Computed values

Compound; Symmetry; Theory; Electron density of states mass [m_e]; Effective density of conduction states at 300 K [per cm³]; Distance to the next conduction band [eV]; Hole mass [m_e]; Hole density of states mass [m_e]; Effective density of valence states at 300 K [per cm³]
CuGaI2Br2; C2, monoclinic; r2SCAN+rVV10; 0.90; 2.1e+19; 1.55; 2.3; 3.3; 1.5e+20